First-principles data

With DFT (PBEsol), we obtain for Tl2GeTe (space group I-42d) a cell volume (16 atoms) of 552.3 Å³.